Crystal  Space group  Method  Result
BeSiO3  Pbcm  r2SCAN0  unit cell volume 206.2 Å³; number of atoms in the cell 20
V2CGa  R-3m  DFT (r2SCAN)  unit cell volume (hexagonal axes, 12 atoms) 142.9 Å³